Computed values

Formula & Space group & Method & Remark & Result \\
\hline
CaPd3Ti4O12 & Im-3 & r²SCAN with spin–orbit coupling & The undoped crystal's own electrons and holes change the coefficient by 10 μV/K or more up to 10¹⁹ per cm³ at 600 K and up to 10²⁰ at 900 K, and the second set's often at heavier doping and lower temperature too. Those values, of which some even have their sign reversed, hang on the gap, and on giving electrons and holes the same relaxation time. r2SCAN usually makes a gap too narrow. HSE06 gives these bands a gap of 2.12 eV; The holes are so heavy that they may hop rather than move in bands, which the calculation assumes & intrinsic S at T = 600 K (DOS scattering model) -626 uV/K; intrinsic S at T = 900 K (DOS scattering model) -451 uV/K \\
Ga5AlP4Bi2 & Pmm2 & GGA-PBEsol & without LO-TO splitting & highest Γ-point phonon frequency 399 cm⁻¹ \\